| Compound | Space group | Theory | Result |
|---|---|---|---|
| cubic TaCo2 | Fd-3m | MS0 | magnetic moment 2.68 μB/formula unit |
| hexagonal LaVGe3 | P6_3/mmc | r2SCAN | total spin moment 0.00 μB per formula unit |